DFT results

Formula, Symmetry, Method, Result
LuHfO3F, P-1, HSE06 hybrid DFT, calculated least direct gap 6.48 eV
F12 Sr1 Ta2, "P2/m, monoclinic", HSE06 hybrid DFT, calculated least direct gap 8.09 eV
Be1 Br1 F1, "P2_12_12_1, orthorhombic", HSE06 hybrid DFT, calculated least direct gap 6.74 eV; density 3.08 g/cm³; energy above competing phases 44 meV/atom
Al1 Na1 O4 Si1, "I-4, tetragonal", HSE06 hybrid DFT, calculated least direct gap 6.75 eV